{"compound": "WZ AlAs", "system": "vanadium dopant on an Al site", "method": "r2SCAN with HSE06 band edges", "charge-state transition level (0/1+) referenced to the VBM [eV]": 0.06, "charge-state transition level (0/1+) under the CBM [eV]": 2.34, "charge-state transition level (1-/0) referenced to the VBM [eV]": 1.71, "charge-state transition level (1-/0) under the CBM [eV]": 0.69}
{"compound": "B-Nb₂O₅", "space_group": "C2/c", "system": "Nb monovacancy", "method": "r2SCAN with HSE06 band edges", "remark": "further charges may be stable", "charge-state transition level (5-/1-) referenced to the VBM [eV]": 2.25, "charge-state transition level (5-/1-) under the CBM [eV]": 1.82}
{"compound": "VO(PO₄)", "space_group": "P4/n", "system": "interstitial H atom", "method": "HSE06", "remark": "further charges may be stable", "charge-state transition level (0/1+) referenced to the VBM [eV]": 1.92, "charge-state transition level (0/1+) under the CBM [eV]": 1.18}
{"compound": "ErCuS₂", "space_group": "Pnma", "system": "Mg dopant on a Cu site", "method": "HSE06", "remark": "4f levels left out", "charge-state transition level (0/1+) referenced to the VBM [eV]": 2.61, "charge-state transition level (0/1+) under the CBM [eV]": 0.05}
{"compound": "argutite (GeO₂)", "system": "pair made of an Al dopant on a Ge site and an O monovacancy", "method": "HSE06", "charge-state transition level (1-/1+) referenced to the VBM [eV]": 2.94, "charge-state transition level (1-/1+) under the CBM [eV]": 0.79}
{"compound": "gamma-BiB₃O₆", "system": "O self-interstitial", "method": "HSE06", "remark": "further charges may be stable", "charge-state transition level (0/1+) referenced to the VBM [eV]": 0.80, "charge-state transition level (0/1+) under the CBM [eV]": 4.13, "charge-state transition level (2-/0) referenced to the VBM [eV]": 3.00, "charge-state transition level (2-/0) under the CBM [eV]": 1.94}
{"compound": "w-AlN", "system": "pair made of a S dopant on a N site and a Ti dopant on an Al site", "method": "HSE06", "remark": "at or just beyond a band edge in HSE06", "charge-state transition level (1-/0) referenced to the VBM [eV]": 5.75, "charge-state transition level (1-/0) under the CBM [eV]": -0.15}
{"compound": "HoAsO4", "space_group": "I41/amd", "system": "F on O's site", "method": "HSE06", "remark": "4f levels left out", "charge-state transition level (1-/1+) referenced to the VBM [eV]": 3.68, "charge-state transition level (1-/1+) under the CBM [eV]": 2.40}
{"compound": "BaMg(CO₃)₂", "space_group": "R3̄c", "system": "Ba self-interstitial", "method": "DD-RSH-CAM", "remark": "further charges may be stable", "charge-state transition level (1+/2+) referenced to the VBM [eV]": 6.29, "charge-state transition level (1+/2+) under the CBM [eV]": 2.77}
{"compound": "amorphous tantalum-oxygen (28.6 at.% Ta and 71.4 at.% O)", "system": "Se dopant on an O site, site-averaged", "method": "HSE06", "remark": "this method failed its lab check; a learned potential made the glass", "charge-state transition level (0/2+) referenced to the VBM [eV]": 2.73, "charge-state transition level (0/2+) under the CBM [eV]": 2.16}
{"compound": "Sc₂WO₆", "space_group": "P4₂/mnm", "system": "O monovacancy, Wyckoff 4f, x = 0.29, y = 0.29, z = 0", "method": "HSE06", "remark": "further charges may be stable", "charge-state transition level (1+/2+) referenced to the VBM [eV]": 3.25, "charge-state transition level (1+/2+) under the CBM [eV]": 0.68}
{"compound": "SrLaMgTaO6", "space_group": "Pc", "system": "O vacancy, site 2a at 0.0 0.48 0.79", "method": "r2SCAN with HSE06 band edges", "charge-state transition level (1+/2+) referenced to the VBM [eV]": 3.54, "charge-state transition level (1+/2+) under the CBM [eV]": 2.26, "charge-state transition level (0/1+) referenced to the VBM [eV]": 4.33, "charge-state transition level (0/1+) under the CBM [eV]": 1.47, "charge-state transition level (1-/0) referenced to the VBM [eV]": 5.10, "charge-state transition level (1-/0) under the CBM [eV]": 0.70}
{"compound": "Ba₃AlF₉", "space_group": "Pnma", "system": "Al self-interstitial", "method": "r2SCAN with HSE06 band edges", "remark": "further charges may be stable", "charge-state transition level (3-/2-) referenced to the VBM [eV]": 7.42, "charge-state transition level (3-/2-) under the CBM [eV]": 1.53}
{"compound": "GaAlO₃", "space_group": "Pna2₁", "system": "Cr dopant on a Ga site, 4a site at (0.18, 0.15, 0)", "method": "r2SCAN with HSE06 band edges", "charge-state transition level (2+/3+) referenced to the VBM [eV]": 0.57, "charge-state transition level (2+/3+) under the CBM [eV]": 4.72, "charge-state transition level (1+/2+) referenced to the VBM [eV]": 1.15, "charge-state transition level (1+/2+) under the CBM [eV]": 4.13, "charge-state transition level (0/1+) referenced to the VBM [eV]": 2.60, "charge-state transition level (0/1+) under the CBM [eV]": 2.69}
{"compound": "Mg2Cd2TeSe3", "space_group": "C2", "system": "Ho on Cd's site", "method": "HSE06", "remark": "4f levels left out", "charge-state transition level (0/1+) referenced to the VBM [eV]": 2.35, "charge-state transition level (0/1+) under the CBM [eV]": 0.04}
{"compound": "Bi4V2O11", "space_group": "P-1", "system": "Pb on Bi's site, site 2i at 0.26 0.09 0.35", "method": "r2SCAN with HSE06 band edges", "charge-state transition level (1-/1+) referenced to the VBM [eV]": 1.15, "charge-state transition level (1-/1+) under the CBM [eV]": 2.15}
{"compound": "Cs₂Ni₃S₄", "space_group": "P6₃/mmc", "system": "N dopant on a S site, site multiplicity 4, Wyckoff letter e, coordinates 0 0 0.15", "method": "r2SCAN+rVV10 with HSE06 band edges", "charge-state transition level (0/1+) referenced to the VBM [eV]": 0.47, "charge-state transition level (0/1+) under the CBM [eV]": 1.91, "charge-state transition level (1-/0) referenced to the VBM [eV]": 1.43, "charge-state transition level (1-/0) under the CBM [eV]": 0.95}
{"compound": "amorphous scandium-oxygen (40 at.% Sc and 60 at.% O)", "system": "Y dopant on a Sc site, site-averaged", "method": "HSE06", "remark": "this method failed its lab check; a learned potential made the glass; the carrier often lies away from the defect", "charge-state transition level (0/1+) referenced to the VBM [eV]": 0.90, "charge-state transition level (0/1+) under the CBM [eV]": 4.59, "charge-state transition level (1-/0) referenced to the VBM [eV]": 4.94, "charge-state transition level (1-/0) under the CBM [eV]": 0.55}
{"compound": "wurtzite GaN", "space_group": "P63mc", "system": "As on N's site next to C on Ga's site", "method": "HSE06", "remark": "As_N–C_Ga(+1) can rearrange into a lower defect; As_N–C_Ga can rearrange into a lower defect", "charge-state transition level (1+/3+) referenced to the VBM [eV]": 0.33, "charge-state transition level (1+/3+) under the CBM [eV]": 2.87}
{"compound": "Zn₂SeS", "space_group": "P4̄m2", "system": "S self-interstitial", "method": "HSE06", "charge-state transition level (1+/2+) referenced to the VBM [eV]": 0.01, "charge-state transition level (1+/2+) under the CBM [eV]": 2.75, "charge-state transition level (0/1+) referenced to the VBM [eV]": 0.45, "charge-state transition level (0/1+) under the CBM [eV]": 2.31}
{"compound": "ZnInGaO4", "space_group": "Cmcm", "system": "interstitial H", "method": "r2SCAN with HSE06 band edges", "charge-state transition level (0/1+) referenced to the VBM [eV]": 2.72, "charge-state transition level (0/1+) under the CBM [eV]": 0.02}
{"compound": "BiCdS2Br", "space_group": "C2/m", "system": "In on Cd's site, site 2a at 0 0 0", "method": "HSE06", "remark": "further charges may be stable", "charge-state transition level (1-/1+) referenced to the VBM [eV]": 2.31, "charge-state transition level (1-/1+) under the CBM [eV]": 0.27}
{"compound": "SrSnV₂O₈", "space_group": "C2/c", "system": "Sn-on-vanadium antisite", "method": "HSE06", "charge-state transition level (1-/0) referenced to the VBM [eV]": 1.77, "charge-state transition level (1-/0) under the CBM [eV]": 3.08}
{"compound": "cubic GaAs", "system": "interstitial H atom", "method": "HSE06", "charge-state transition level (1-/1+) referenced to the VBM [eV]": 0.91, "charge-state transition level (1-/1+) under the CBM [eV]": 0.44}